DFT results

Q: What does DFT (r2SCAN) give for W2Se5O (I4/mmm) (remark: doubtful: the cell and its end members may not have kept one structure)?
A: The energy of mixing from WO3 and WSe3 in the Pm-3m structure is 59.97 meV/atom.